Formula, Symmetry, System, Method, Remark, Result, observed
ZrTa2Mo, Immm, -, r²SCAN, -, shear modulus 66.7 GPa; Young's modulus 177 GPa; Poisson ratio 0.33; density 12.3 g/cm³; hydrostatic bulk modulus 173 GPa; universal anisotropy index 0.31, -
HfAu5, "C2/m, no. 12", -, r²SCAN, -, absorption of a small sphere in water (400 to 700 nm) 15 μm²/μm³; absorption of a small sphere in water (700 to 1350 nm) 6.2 μm²/μm³, -
Ca2Ni3Ga5, "Ibam, no. 72", -, r²SCAN, -, magnetisation 0.007 T; spin polarisation at Fermi level 3 %, -
Ni3Bi2Te2, C2/m, -, r²SCAN+rVV10, -, "electrons per atom (filled shells, Ni 3d) 8.9; band centre from the Fermi level (filled shells, Ni 3d) -2.04 eV; electrons per atom (filled shells, Bi 6s) 1.9; band centre from the Fermi level (filled shells, Bi 6s) -11.08 eV; electrons per atom (filled shells, Bi 6p) 3.1; band centre from the Fermi level (filled shells, Bi 6p) -3.49 eV", -
MoIr, "P4/mmm, no. 123", -, r²SCAN, -, absorption of a small sphere in water (400 to 700 nm) 7.7 μm²/μm³; absorption of a small sphere in water (700 to 1350 nm) 3.3 μm²/μm³, -
BaGe2Te4, "I4/m, no. 87", -, r²SCAN+rVV10, -, quadrupole coupling size (Ge) 4.37 MHz; highest NQR line (Ge) 0.728 MHz; field gradient Vzz (Te) -41.7 ×10²¹ V/m²; field gradient's asymmetry (Te) 0.67, -
KY(SeO4)2, "C2/m, no. 12", -, HSE, -, calculated least direct gap 6.17 eV; calculated band gap with spin-orbit coupling 6.09 eV, -
Na4TlY3O8, "R-3m, no. 166", -, r²SCAN shifted to the HSE06 gap, -, refractive index at long wavelengths 1.91; electronic permittivity 3.63; refractive index at 589 nm 1.96; birefringence at long wavelengths 0.110; birefringence at 589 nm 0.126; Abbe number 20, -
V2WO8, Cm, "O vacancy, site 2a at 0.0 0 0.62", HSE, further charges may be stable, transition level above valence band (+2/+1) 1.95 eV; transition level below conduction band (+2/+1) 0.72 eV, -
sodium azide, "Pnnm, no. 58", -, "r²SCAN, quasi-harmonic to first order", -, mean linear thermal expansion at 300 K by r2SCAN 37.0 10⁻⁶/K; mean Grüneisen parameter at 300 K by r2SCAN 1.33; thermal pressure coefficient at 300 K by r2SCAN 2.79 MPa/K, -
24R-silicon carbide, "R3m, no. 160", "substitutional nitrogen on the carbon site, crystallographic site 3a located at 0, 0, 0.11", HSE, -, transition level above valence band (+1/0) 2.54 eV; transition level below conduction band (+1/0) 0.07 eV, "SiC (6H, P63mc): defect level below the conduction band = 0.066 eV (single crystal, for N, donor, thermal ionization energy at nitrogen concentration about 3e18 cm-3), defect level below the conduction band = 137.6 meV (for N, donor, k1 site)"
TiGe2O6, "C2/c, no. 15", mobile electrons, r²SCAN + SOC, -, Seebeck coefficient at 300 K (doping 1e+18 per cm³) -658 μV/K; Seebeck coefficient at 300 K (doping 1e+19 per cm³) -461 μV/K; Seebeck coefficient at 300 K (doping 1e+20 per cm³) -268 μV/K; Seebeck coefficient at 300 K (doping 1e+21 per cm³) -114 μV/K, -